Within DFT-r2SCAN, TaNiPt (space group Ama2, No. 40) is found to have a net moment per formula unit of 0.00 μB.